Crystal, Symmetry, Theory, Result
InAl2PAs2, P3m1, DFT (r2SCAN), unit-cell volume 142.6 Å³; number of atoms in the cell 6
Ba3Cu2Ga, Cmcm, DFT (r2SCAN), conventional cell volume (Z = 8) 1811 Å³
chromium selenide bromide, P3m1, DFT (PBE), unit-cell volume 81.45 Å³; number of formula units Z 1; volume per atom 27.15 Å³
PdPt5Se12, C2/m, r2SCAN+rVV10, unit cell volume (Z = 2) 787.7 Å³; volume per atom 21.88 Å³
FeCrV2O8, Pmma, r2SCAN+U, unit cell volume (24 atoms) 281.3 Å³; volume per atom 11.72 Å³
As15Te2S16Br15, P1, HSE06+D3, unit cell volume (48 atoms) 1196 Å³; volume per atom 24.92 Å³
Sr2AuBi, Fm-3m, DFT (r2SCAN), volume of the unit cell 505.7 Å³; number of formula units Z 4
Ga2TeSe, P-3m1, PET-OMAD-S+D3(BJ) (machine-learned potential), volume of the conventional unit cell (8 atoms) 203.1 Å³; volume per atom 25.38 Å³
rubidium triiodide, I4/mmm, PET-MAD-S 1.6 (machine-learned potential), volume of the conventional unit cell (8 atoms) 346.6 Å³
fcc palladium, -, DFT (LDA), cell volume V (4 atoms) 56.78 Å³
Sr2MgAs2, Cmc21, HSEsol, unit cell volume 561.4 Å³; number of atoms in the cell 20
Ge3C, P-6m2, DFT (PBE), cell volume 144.4 Å³; number of atoms in the cell 8; volume per atom 18.05 Å³
Mn4CoNi3Al4Si4, P-43m, DFT (r2SCAN), volume of the unit cell (16 atoms) 176.1 Å³; volume per atom 11.01 Å³
K5TbCu8F32, P422, hybrid DFT (HSE06), unit cell volume 720.8 Å³; number of formula units Z 1
Ti4Mo, Fmmm, DFT (r2SCAN), conventional cell volume (20 atoms) 339.8 Å³
chalcopyrite ZnSiSb2, -, PET-MAD-S 1.6 (machine-learned potential), cell volume V (16 atoms) 439.4 Å³
MgAu, P4/nmm, DFT (PBEsol), cell volume 72.18 Å³; number of atoms in the cell 4; volume per atom 18.05 Å³
V4BeC2, Cmcm, DFT (r2SCAN), conventional cell volume (Z = 4) 289.0 Å³; volume per atom 10.32 Å³
full-Heusler DyPd2Sb, -, DFT (PBE), cell volume 316.5 Å³; number of formula units Z 4; volume per atom 19.78 Å³
Sc6In4GaSn, I4/mmm, r2SCAN+D3(BJ)-ATM+SOC, unit cell volume (24 atoms) 513.3 Å³
ZrHf2TiSi4, Pmm2, PET-OMAD-S (machine-learned potential), volume of the conventional unit cell 133.1 Å³; number of atoms in the cell 8
Ga3As2Sb, P3m1, DFT (PBEsol), unit cell volume (6 atoms) 147.8 Å³
CoNiV2Sb4, P-3m1, PET-OMAD-S (machine-learned potential), cell volume 141.5 Å³; number of atoms in the cell 8
caesium tetrachloromercurate, Pnma, r2SCAN0, conventional cell volume 1025 Å³; number of formula units Z 4